Calculations on Ba$_2$ClCsS$_4$Sn (No. 140) with r2SCAN+rVV10 yield a distance to the convex hull of 0.0 meV per atom, a cohesive energy of 4.34 eV atom⁻¹, a density of 4.25 g/cm³ and a formation energy per atom including spin-orbit coupling of -1.863 eV atom⁻¹. In the lab, Ba2ClCsS4Sn (α, monoclinic) shows a density of 4.182 g/cm³ (X-ray density). With DFT (r2SCAN), we obtain for K2CaV2O7 (P-1) a distance to the convex hull of 0.0 meV per atom, a cohesive energy of 5.50 eV atom⁻¹ and a density of 2.87 g/cm³. With DFT (r2SCAN), we obtain for AgF$_{12}$Fr$_2$Ga$_3$ (No. 166) a distance to the convex hull of 0.0 meV per atom, a density of 5.63 g/cm³ and a formation energy per atom including spin-orbit coupling of -2.800 eV atom⁻¹. Calculations on Ge$_3$O$_{11}$Pb$_5$ (No. 174) with DFT (r2SCAN) yield a distance to the convex hull of 1 meV per atom, a cohesive energy of 4.56 eV atom⁻¹, a density of 7.32 g/cm³ and a formation energy per atom including spin-orbit coupling of -1.485 eV atom⁻¹. Experimentally, Ge3O11Pb5 (hexagonal) has a density of 7.29 g/cm³ (single crystal, 293 K). With r2SCAN+U+rVV10, we obtain for Cl$_2$Ga$_2$I$_6$Mn (No. 12) a distance to the convex hull of 25 meV per atom, a density of 4.27 g/cm³ and a formation energy per atom including spin-orbit coupling of -0.805 eV atom⁻¹. Calculations on BaFeLaO$_4$ (No. 107) with r2SCAN+U yield a distance to the convex hull of 33 meV per atom and a density of 6.50 g/cm³. With r2SCAN+U, we obtain for Ca$_2$CuO$_6$Tc (No. 14) a distance to the convex hull of 26 meV per atom and a density of 4.90 g/cm³. With DFT (r2SCAN), we obtain for O$_6$SnTiZr (No. 102) a distance to the convex hull of 62 meV per atom, a cohesive energy of 6.33 eV atom⁻¹, a density of 5.54 g/cm³ and a formation energy per atom including spin-orbit coupling of -2.915 eV atom⁻¹. With r2SCAN+rVV10, we obtain for C37H18Cl12O6P2 (R3) a distance to the convex hull of 278 meV per atom, a cohesive energy of 5.10 eV atom⁻¹ and a density of 1.74 g/cm³. With DFT (r2SCAN), we obtain for AlO$_8$RbSe$_2$ (No. 164) a distance to the convex hull of 62 meV per atom, a cohesive energy of 4.12 eV atom⁻¹ and a density of 3.46 g/cm³. With r2SCAN+rVV10, we obtain for Cl$_2$F$_2$HgTl$_2$ (No. 139) a distance to the convex hull of 11 meV per atom, a cohesive energy of 2.85 eV atom⁻¹, a density of 7.26 g/cm³ and a formation energy per atom including spin-orbit coupling of -1.383 eV atom⁻¹. With DFT (r2SCAN), we obtain for Hf₂CoCaN₄ (Cmcm) a distance to the convex hull of 53 meV per atom, a cohesive energy of 6.25 eV atom⁻¹, a density of 8.71 g/cm³ and a formation energy per atom including spin-orbit coupling of -1.407 eV atom⁻¹. With r2SCAN+rVV10, we obtain for C$_{12}$H$_{18}$N$_2$Zn (No. 2) a distance to the convex hull of 135 meV per atom, a cohesive energy of 4.50 eV atom⁻¹ and a density of 1.48 g/cm³. With r2SCAN+U, we obtain for SrCaCu2F8 (I-4) a distance to the convex hull of 75 meV per atom and a density of 4.15 g/cm³. With DFT (r2SCAN), we obtain for K$_2$Ti(O$_2$)F$_4$·H$_2$O (No. 14) a distance to the convex hull of 66 meV per atom, a cohesive energy of 4.38 eV atom⁻¹ and a density of 2.68 g/cm³. With DFT (r2SCAN), we obtain for La$_4$SiSn (No. 2) a distance to the convex hull of 60 meV per atom, a cohesive energy of 4.58 eV atom⁻¹, a density of 6.02 g/cm³ and a formation energy per atom including spin-orbit coupling of -0.636 eV atom⁻¹. Calculations on AgC$_2$Cs (No. 131) with DFT (r2SCAN) yield a distance to the convex hull of 360 meV per atom, a cohesive energy of 4.38 eV atom⁻¹ and a density of 3.63 g/cm³. With r2SCAN+rVV10, we obtain for At$_4$Li$_2$Zn (No. 121) a distance to the convex hull of 14 meV per atom, a density of 5.86 g/cm³ and a formation energy per atom including spin-orbit coupling of -0.721 eV atom⁻¹. With DFT (r2SCAN), we obtain for F$_5$K$_4$Na (No. 166) a distance to the convex hull of 24 meV per atom, a cohesive energy of 3.80 eV atom⁻¹ and a density of 2.62 g/cm³. Calculations on CsK$_2$S$_4$Sb (No. 121) with r2SCAN+rVV10 yield a distance to the convex hull of 55 meV per atom, a cohesive energy of 3.26 eV atom⁻¹, a density of 2.79 g/cm³ and a formation energy per atom including spin-orbit coupling of -1.040 eV atom⁻¹. Calculations on AgBi$_2$S$_6$Sb (No. 146) with r2SCAN+rVV10 yield a distance to the convex hull of 69 meV per atom, a cohesive energy of 3.22 eV atom⁻¹, a density of 5.77 g/cm³ and a formation energy per atom including spin-orbit coupling of -0.196 eV atom⁻¹. With DFT (r2SCAN), we obtain for Ni3V2Se8 (Pbam) a distance to the convex hull of 0.0 meV per atom, a cohesive energy of 3.95 eV atom⁻¹ and a density of 5.78 g/cm³. Calculations on CdH2SeBr2 (Cmc21) with r2SCAN+rVV10 yield a distance to the convex hull of 35 meV per atom, a cohesive energy of 2.44 eV atom⁻¹ and a density of 4.34 g/cm³. Calculations on Ga$_3$K$_2$ (No. 139) with DFT (r2SCAN) yield a distance to the convex hull of 0.0 meV per atom, a cohesive energy of 2.27 eV atom⁻¹ and a density of 3.49 g/cm³. Calculations on MoTeO6 (R-3) with DFT (r2SCAN) yield a distance to the convex hull of 56 meV per atom, a cohesive energy of 4.56 eV atom⁻¹, a density of 5.49 g/cm³ and a formation energy per atom including spin-orbit coupling of -1.435 eV atom⁻¹. Calculations on Sr2Co3O8 (P-1) with r2SCAN+U yield a distance to the convex hull of 70 meV per atom and a density of 5.10 g/cm³. Calculations on Cl$_3$FNp (No. 12) with r2SCAN+rVV10 yield a distance to the convex hull of 36 meV per atom, a cohesive energy of 4.55 eV atom⁻¹, a density of 5.16 g/cm³ and a formation energy per atom including spin-orbit coupling of -2.575 eV atom⁻¹. With r2SCAN+U+rVV10, we obtain for Cl$_6$NaPuV (No. 163) a distance to the convex hull of 38 meV per atom, a density of 3.84 g/cm³ and a formation energy per atom including spin-orbit coupling of -2.036 eV atom⁻¹. With DFT (r2SCAN), we obtain for RbLi2(BH4)3 (P6222) a distance to the convex hull of 7 meV per atom, a cohesive energy of 3.20 eV atom⁻¹ and a density of 1.33 g/cm³. With r2SCAN+U+rVV10, we obtain for Br$_6$CsMnTl$_2$ (No. 14) a distance to the convex hull of 104 meV per atom, a density of 5.19 g/cm³ and a formation energy per atom including spin-orbit coupling of -1.096 eV atom⁻¹. With DFT (r2SCAN), we obtain for AsH$_5$K$_4$O$_{16}$S$_3$ (No. 2) a distance to the convex hull of 0.0 meV per atom, a cohesive energy of 4.11 eV atom⁻¹ and a density of 2.47 g/cm³. With DFT (r2SCAN), we obtain for Cu4(NH3)(CN2)2 (P63mc) a distance to the convex hull of 180 meV per atom, a cohesive energy of 4.34 eV atom⁻¹ and a density of 3.90 g/cm³.